Simulation summary

When Ag2HgI4 (I-4) is measured, the heat capacity is 47.4 cal/(mol K) (298 K).
Task: estimate the PBEsol result for tetragonal silver tetraiodomercurate (Ag2HgI4) in P-42m, No. 111.
Answer: lowest zone-center optical phonon frequency (negative if imaginary) 24.79 cm⁻¹, directionally averaged linear coefficient of thermal expansion (CTE) at 300 K 17.66 ppm/K, thermodynamic Grüneisen parameter γth at 300 K 0.735, heat capacity at constant pressure (300 K) 174.16 J/(mol K) and entropy at 298.15 K 390.67 J/(mol K)

Task: estimate the r2SCAN result for tetragonal magnesium gallium selenide (MgGa2Se4) in P-42m, No. 111.
Answer: lowest zone-center optical phonon frequency (negative if imaginary) 84.02 cm⁻¹, directionally averaged linear coefficient of thermal expansion (CTE) at 300 K 7.320 ppm/K, thermodynamic Grüneisen parameter γth at 300 K 0.616, heat capacity at constant pressure (300 K) 163.94 J/(mol K) and entropy at 298.15 K 243.39 J/(mol K)

When Ag2Te (P21/c) is measured, the heat capacity is 88.7 J/(mol K) (298 K) and the standard entropy is 153.6 J/(mol K) (298.15 K).
Task: estimate the PET-OMAD-S (machine-learned potential) result for orthorhombic silver telluride (Ag2Te) in P2_12_12_1, No. 19.
Answer: lowest zone-center optical phonon frequency (negative if imaginary) 32.07 cm⁻¹, directionally averaged linear coefficient of thermal expansion (CTE) at 300 K 20.84 ppm/K, thermodynamic Grüneisen parameter γth at 300 K 2.127, heat capacity at constant pressure (300 K) 76.38 J/(mol K) and entropy at 298.15 K 149.91 J/(mol K)

Task: estimate the PBEsol result for tetragonal CuPd2Hf in P4/mmm, No. 123.
Answer: lowest zone-center optical phonon frequency (negative if imaginary) 111.8 cm⁻¹, directionally averaged linear coefficient of thermal expansion (CTE) at 300 K 11.67 ppm/K, thermodynamic Grüneisen parameter γth at 300 K 2.337, heat capacity at constant pressure (300 K) 101.24 J/(mol K) and entropy at 298.15 K 157.00 J/(mol K)

In the lab, InP (F-43m) shows a Grüneisen parameter of 0.6 (high-temperature value, thermal expansion), a heat capacity of 47.28 J/(mol K) and a standard entropy of 59.8 J/(mol K) (298 K). In the lab, InP (cubic, F-43m) shows a linear thermal expansion coefficient of 4.5 10⁻⁶/K.
Q: What does PET-OMAD-S (machine-learned potential) give for tetragonal indium phosphide (InP) in P4_2/mnm, No. 136?
A: The lowest zone-center optical phonon frequency (negative if imaginary) is 22.21 cm⁻¹, the directionally averaged linear coefficient of thermal expansion (CTE) at 300 K is 3.507 ppm/K, the thermodynamic Grüneisen parameter γth at 300 K is 0.441, the heat capacity at constant pressure (300 K) is 45.48 J/(mol K) and the entropy at 298.15 K is 66.38 J/(mol K).

Q: What does r2SCAN give for orthorhombic InTi in Pmma, No. 51?
A: The lowest zone-center optical phonon frequency (negative if imaginary) is 78.43 cm⁻¹, the directionally averaged linear coefficient of thermal expansion (CTE) at 300 K is 12.11 ppm/K, the thermodynamic Grüneisen parameter γth at 300 K is 1.745, the heat capacity at constant pressure (300 K) is 49.82 J/(mol K) and the entropy at 298.15 K is 71.12 J/(mol K).

In the lab, AlCu3 (phase not stated) shows a heat capacity of 97.24 J/(mol K) (290 to 373 K, mean over 17-100 C).
Task: estimate the PBEsol result for β1-AlCu3.
Answer: lowest zone-center optical phonon frequency (negative if imaginary) 161.2 cm⁻¹, directionally averaged linear coefficient of thermal expansion (CTE) at 300 K 16.57 ppm/K, thermodynamic Grüneisen parameter γth at 300 K 2.377, heat capacity at constant pressure (300 K) 96.64 J/(mol K) and entropy at 298.15 K 131.80 J/(mol K)

Q: What does PET-OMAD-S (machine-learned potential) give for hexagonal ordered Zr0.5Ti0.5N in P-6m2, No. 187?
A: The lowest zone-center optical phonon frequency (negative if imaginary) is 200.3 cm⁻¹, the directionally averaged linear coefficient of thermal expansion (CTE) at 300 K is 8.059 ppm/K, the in-plane (⊥ c) coefficient of linear thermal expansion at 300 K is 7.247 ppm/K, the c-axis coefficient of thermal expansion (CTE) at 300 K is 9.683 ppm/K, the thermodynamic Grüneisen parameter γth at 300 K is 1.888 and the heat capacity at constant pressure (300 K) is 38.26 J/(mol K).

Q: What does PBEsol give for monoclinic silver antimonate (AgSbO3) in C2/m, No. 12?
A: The lowest zone-center optical phonon frequency (negative if imaginary) is 64.01 cm⁻¹, the directionally averaged linear coefficient of thermal expansion (CTE) at 300 K is 8.442 ppm/K, the thermodynamic Grüneisen parameter γth at 300 K is 0.896, the heat capacity at constant pressure (300 K) is 98.75 J/(mol K) and the entropy at 298.15 K is 120.85 J/(mol K).

Task: estimate the PBEsol result for tetragonal HgCu2SiS4 in I-42m, No. 121.
Answer: lowest zone-center optical phonon frequency (negative if imaginary) 44.19 cm⁻¹, directionally averaged linear coefficient of thermal expansion (CTE) at 300 K 7.553 ppm/K, thermodynamic Grüneisen parameter γth at 300 K 0.977, heat capacity at constant pressure (300 K) 178.48 J/(mol K) and entropy at 298.15 K 252.72 J/(mol K)

Task: estimate the r2SCAN result for orthorhombic Ga3P2Sb in Imm2, No. 44.
Answer: lowest zone-center optical phonon frequency (negative if imaginary) 71.78 cm⁻¹, directionally averaged linear coefficient of thermal expansion (CTE) at 300 K 5.810 ppm/K, thermodynamic Grüneisen parameter γth at 300 K 0.785, heat capacity at constant pressure (300 K) 135.60 J/(mol K) and entropy at 298.15 K 177.90 J/(mol K)

Q: What does PBEsol give for tetragonal SnAgAu2 in P4/mmm, No. 123?
A: The lowest zone-center optical phonon frequency (negative if imaginary) is 60.10 cm⁻¹, the directionally averaged linear coefficient of thermal expansion (CTE) at 300 K is 17.81 ppm/K, the thermodynamic Grüneisen parameter γth at 300 K is 2.788, the heat capacity at constant pressure (300 K) is 103.24 J/(mol K) and the entropy at 298.15 K is 198.44 J/(mol K).

Task: estimate the r2SCAN result for cubic Ba2Sb in Fm-3m, No. 225.
Answer: lowest zone-center optical phonon frequency (negative if imaginary) 78.43 cm⁻¹, directionally averaged linear coefficient of thermal expansion (CTE) at 300 K 13.40 ppm/K, thermodynamic Grüneisen parameter γth at 300 K 1.175, heat capacity at constant pressure (300 K) 76.56 J/(mol K) and entropy at 298.15 K 161.16 J/(mol K)

Task: estimate the PET-OMAD-S (machine-learned potential) result for B2AsSb in P-4m2.
Answer: lowest zone-center optical phonon frequency (negative if imaginary) 145.8 cm⁻¹, directionally averaged linear coefficient of thermal expansion (CTE) at 300 K 4.276 ppm/K, in-plane (⊥ c) coefficient of linear thermal expansion at 300 K 5.264 ppm/K, c-axis coefficient of thermal expansion (CTE) at 300 K 2.300 ppm/K, thermodynamic Grüneisen parameter γth at 300 K 0.757 and heat capacity at constant pressure (300 K) 73.24 J/(mol K)

Q: What does r2SCAN give for GaSiCN in P3m1?
A: The lowest zone-center optical phonon frequency (negative if imaginary) is 200.0 cm⁻¹, the directionally averaged linear coefficient of thermal expansion (CTE) at 300 K is 2.998 ppm/K, the in-plane (⊥ c) coefficient of linear thermal expansion at 300 K is 3.045 ppm/K, the c-axis coefficient of thermal expansion (CTE) at 300 K is 2.904 ppm/K, the thermodynamic Grüneisen parameter γth at 300 K is 0.809 and the heat capacity at constant pressure (300 K) is 61.48 J/(mol K).

Q: What does PET-OMAD-S (machine-learned potential) give for tetragonal AgPd2V in P4/mmm, No. 123?
A: The lowest zone-center optical phonon frequency (negative if imaginary) is 96.56 cm⁻¹, the directionally averaged linear coefficient of thermal expansion (CTE) at 300 K is 11.73 ppm/K, the thermodynamic Grüneisen parameter γth at 300 K is 2.207, the heat capacity at constant pressure (300 K) is 96.92 J/(mol K) and the entropy at 298.15 K is 136.24 J/(mol K).